Task: estimate the r²SCAN+SOC result for InGa2As3 [Cc] (remark: The undoped crystal's own electrons and holes change the coefficient by 10 μV/K or more up to 10¹⁸ per cm³ at 900 K, and the second set's often at heavier doping and lower temperature too. Those values hang on the gap, and on giving electrons and holes the same relaxation time. r2SCAN usually makes a gap too narrow. HSE06 gives these bands a gap of 0.91 eV).
Answer: undoped Seebeck coefficient along the third-best conducting direction at 300 K -794 μV K⁻¹, undoped Seebeck coefficient along the third-best conducting direction at 600 K -376 μV K⁻¹ and undoped Seebeck coefficient along the third-best conducting direction at 900 K -241 μV K⁻¹

Task: estimate the r2SCAN meta-GGA result for CuRhSiS4 [Imma].
Answer: conduction-band effective mass 0.54 m_e

Task: estimate the r²SCAN+SOC result for V3Cr7 [C2/m].
Answer: MAE per unit volume 0.039 MJ/m³, E_MCA 0.0031 meV per magnetic atom and spin-only saturation magnetization μ₀M_s 0.17 T

Task: estimate the r2SCAN meta-GGA result for Ca2Au4Zn3Al [P-4m2].
Answer: small-sphere absorption in water over the 400–700 nm range 23 μm²/μm³ and small-sphere absorption in water over the 700–1350 nm range 2.8 μm²/μm³

Task: estimate the r²SCAN+rVV10 result for Li2PuBr6 [P-31c].
Answer: valence-band effective DOS at 300 K 5.4e+19 cm⁻³, spacing between the uppermost valence band and the next one of like spin 0.00 eV and energy distance to the opposite-spin VBM 0.52 eV

Q: What does r2SCAN meta-GGA give for PuZn2P2 [P-3m1]?
A: The average Pu Bader charge is 1.37 e, the average Zn Bader charge is 0.59 e and the average P Bader charge is -1.28 e.

Task: estimate the r2SCAN meta-GGA result for Ca2NiCoN2 [P42/mnm].
Answer: minimum cobalt–nitrogen bond distance d_min 1.75 Å, minimum nickel–nitrogen bond distance d_min 1.79 Å and minimum calcium–nitrogen bond distance d_min 2.50 Å

Task: estimate the HSE06 hybrid DFT result for the (100) surface of Bi2Ti4O11 [C2/c] (ending in half a plane of BiO over half a plane of O, half a plane of O, half a plane of BiO and Ti, from the bulk band edges).
Answer: surface EA 3.40 eV

Q: What does r2SCAN meta-GGA give for ScCuAl2 [Cmcm]?
A: The minimum copper–aluminum bond distance d_min is 2.47 Å and the minimum scandium–copper bond distance d_min is 2.72 Å.

Q: What does r2SCAN meta-GGA give for ceria (ceric oxide)?
A: The elongation of the Wulff shape is 1, the equilibrium crystal shape (ECS) flatness is 1, the weighted surface energy of the Wulff shape is 0.864 J/m2, the nanoparticle formation energy (size 5 nm) is -3.615 eV atom⁻¹ and the particle sphericity from the Wulff construction is 0.85.
As measured, it has a mean surface energy of 1.16 J/m² (surface enthalpy, anhydrous surface, averaged over facets, calorimetry on nanoparticles).

Task: estimate the r2SCAN meta-GGA result for CrAg3S4 [P-43m] (in the CrAg3Se4 lattice).
Answer: DOS within ~0.2 eV of EF 0.619 states/eV per atom, electron spin polarization in an energy window around EF 47.37 % and maximum spin magnetic moment on a single atom 1.785 μ_B

Q: What does r²SCAN+SOC give for electrons in MgBeS2 [Cm]?
A: The S (900 K, doping 1e+18 cm⁻³) is -640 μV K⁻¹, the S (900 K, doping 1e+19 cm⁻³) is -442 μV K⁻¹, the S (900 K, doping 1e+20 cm⁻³) is -249 μV K⁻¹ and the S (900 K, doping 1e+21 cm⁻³) is -86 μV K⁻¹.

Q: What does r2SCAN meta-GGA give for MgB12C2 [C2/c]?
A: The calculated minimum direct band gap is 2.84 eV.

Task: estimate the r2SCAN meta-GGA result for TaRu3 [P-6m2].
Answer: ρa(300 K) 18 μΩ·cm and c-axis resistivity at 300 K 54 μΩ·cm

Task: estimate the r²SCAN+U result for MgMnGa2O6 [R3].
Answer: θCW -3.3 K

Task: estimate the HSE06 hybrid DFT result for NiFe3V2(PO4)6 [P1].
Answer: calculated minimum direct band gap 1.86 eV

Q: What does r2SCAN meta-GGA give for chalcopyrite silver aluminium diselenide [I-42d] (uniaxial [100] strain of +2%) (remark: without LO-TO splitting)?
A: The ω_max(Γ) is 361 cm-1.

Q: What does r²SCAN+rVV10 with HSE06 band edges give for S on F's site in Te2O3F2 [P-1] (site 2i at 0.18 0.46 0.71, in the growth that favours it most) (remark: further charges may be stable)?
A: The defect formation energy ΔHD,q (q = +3, EF = EV) is -1.89 eV, the defect formation energy ΔHD,q (q = 0, EF = EV) is 2.44 eV and the defect formation energy ΔHD,q (q = -1, EF = EV) is 4.23 eV.

Task: estimate the r²SCAN+rVV10 result for BaErAgSe3 [Cmcm].
Answer: effective electron mass in the a direction 0.37 m_e, conduction-band effective mass along b 0.97 m_e and effective mass of electrons along the crystallographic c axis 1.0 m_e

Task: estimate the r²SCAN+rVV10 result for Pd(BF4)F [C2/c].
Answer: energy separation between the two highest valence bands 0.00 eV

Q: What does r2SCAN meta-GGA give for Mn2Co3Si [P-3m1]?
A: The ε_misfit for the best simple lattice match to Ni(111) without symmetry breaking is 7.3 %.

Q: What does r²SCAN with HSE06 band edges give for the V(Zn) defect in ZnIn2SnP4 [I-42m] (in the growth limit that most favours this defect) (remark: further charges may be stable)?
A: The defect formation energy at mid-gap is 2.11 eV.

Q: What does r2SCAN meta-GGA give for the P(Si)–V(Hf) pair in zircon-type hafnium(IV) silicate (remark: P_Si–v_Hf can rearrange into a lower defect)?
A: The lowest total energy found for defects 4.65 Å apart minus that of the nearest pair in the -3 charge state is 0.80 eV.

Q: What does SevenNet-l3i5 (machine-learned potential) give for Rh2NiSb [I4/mmm]?
A: The bulk modulus K is 195 GPa.

Q: What does r²SCAN+rVV10 give for amorphous titanium barium zirconium oxide (Ba/(Ti+Ba+Zr) = 0.1, Zr/(Ti+Ba+Zr) = 0.05) (remark: a learned potential made the glass)?
A: The high-frequency dielectric constant ε∞ is 5.17 and the εs is 27.9.

Task: estimate the r2SCAN meta-GGA result for Na2Sc2S3Te [C2] (remark: doubtful: it relaxed to a cell whose proportions differ from the given one's by over 8%; without LO-TO splitting).
Answer: ω_max(Γ) 354 cm-1

Task: estimate the r2SCAN meta-GGA result for Sr3Mg2Sn4 [C2/m].
Answer: mean ε2 over 800–2500 nm (interband only, no Drude term) 9.5

Q: What does r2SCAN meta-GGA give for GdBi2AuO6 [P2/m] (T/K = 600)?
A: The phonon thermal conductivity in the a direction inside one 100 nm grain is 2.0 W/m-K, the phonon thermal conductivity in the b direction inside one 100 nm grain is 2.5 W/m-K and the grain-interior phonon thermal conductivity parallel to c at 100 nm grain size is 2.3 W/m-K.

Task: estimate the HSE06 hybrid DFT result for HfV2N3 [P-6m2].
Answer: formation enthalpy -1.19 eV atom⁻¹

Task: estimate the PBEsol+DMFT at 600 K, paramagnetic result for cobalt(II) aluminate spinel.
Answer: maximum instantaneous local moment along a single axis (DMFT) 2.89 μ_B and largest dynamically screened local magnetic moment along a single axis in the paramagnetic phase (DMFT) 2.87 μ_B

Q: What does HSE06 hybrid DFT give for BeCd2Te3 [Cmc21]?
A: The harmonic average of the effective mass of holes over crystal directions is 0.308 m_e.

Task: estimate the r2SCAN meta-GGA result for AgZn3Al3 [P63/m].
Answer: Zn–Zn nearest-neighbor distance 2.72 Å and minimum silver–aluminum bond distance d_min 2.74 Å